Calculated properties

Compound, Symmetry, Functional, me* [mₑ]
Ag₃CrO₄Cl, P4/nmm, r2SCAN, 2.30